DFT results

* Ca2SiB2O7 (P-421m), interstitial O, in the growth that favours it most: r2SCAN with HSE06 band edges defect formation energy at the valence band maximum (q = +2) 1.97 eV, defect formation energy at the valence band maximum (q = +1) 2.41 eV, defect formation energy at the valence band maximum (q = 0) 3.27 eV, defect formation energy at the valence band maximum (q = -1) 5.66 eV, defect formation energy at the valence band maximum (q = -2) 8.78 eV
* BaRh2Zn3 (Cmcm, #63): DFT-r2SCAN plasma frequency ω_p 2.49 eV, Fermi-surface rms average of v_F 3.57 ×10⁵ m/s, bulk resistivity × electron mean free path 30.9 ×10⁻¹⁶ Ω m², lowest plasma frequency ω_p 1.77 eV, maximum plasma frequency 3.09 eV, figure of merit ρλ along the optimal transport axis 22.1 ×10⁻¹⁶ Ω m²
* BiMn6O8(PO4) (F-43m): DFT-HSE06 magnitude of the largest Mn magnetic moment within atomic spheres 3.73 μB
* P63/mmc Mg(10-10) on Pnma SrCaSn(101), fit 2: r2SCAN+rVV10 shortest film–substrate distance 2.91 Å, interface dipole Δ 1.02 eV
* beta-GaNaO2: DFT-r2SCAN elastic shear modulus 35 GPa, elastic modulus 91 GPa
* Ba6HfS14Zn6 (I4/mcm, #140): DFT-r2SCAN occupied S 3p band centre relative to the VBM -1.93 eV
* PdSe2 (P21/c): r2SCAN+rVV10 Pugh's ductility index (B/G) 2.02, longitudinal speed of sound 3.25 km/s, sound velocity v_T (shear mode) 1.77 km/s, Debye sound velocity v_D 1.98 km/s, T_D 210 K, minimum lattice thermal conductivity 0.48 W m-1 K-1
* La7Pt3 (P6_3mc, #186), Pt 4f core level, reference: platinum, in space group 225: DFT-r2SCAN binding energy E_B (E_F = 0) 71.98 eV, core-level ΔE_b 0.91 eV, initial-state core-level shift 0.23 eV, core-hole screening contribution to the binding energy shift 0.68 eV